titanium substitution for cobalt at the seven-fold CoSi2(001)/Si(001) interface, 0.84×10¹⁴ per cm² / r²SCAN (remark: another sort of site lies lower; the contact is strongly strained; an idealized interface; this method failed its lab check) / energy of segregation to the interface from within CoSi2 -0.55 eV